Simulation summary

## Fe5Co6Ir [Cmmm]
r2SCAN meta-GGA results
energy above hull: 18 meV/atom
cohesive energy: 5.07 eV/atom
states at Fermi level: 0.54 per eV per atom
unenhanced Sommerfeld coefficient: 15.2 mJ/(mol K²)
density: 9.74 g/cm³
formation energy with spin-orbit coupling: -0.168 eV/atom